ZrW<sub>5</sub>N<sub>6</sub> (No. 12) / PBEsol / unit-cell volume 256.5 Å³ / number of formula units Z 2 / volume per atom 10.69 Å³
PtGa<sub>2</sub> (No. 142) / PBEsol / unit cell volume (48 atoms) 803.0 Å³
NiNbAl2 (P4/mmm) / LDA / cell volume V (Z = 1) 55.40 Å³
SrTh<sub>2</sub>SnBiSb (No. 156) / r2SCAN+rVV10 / volume of the unit cell (6 atoms) 208.0 Å³ / volume per atom 34.66 Å³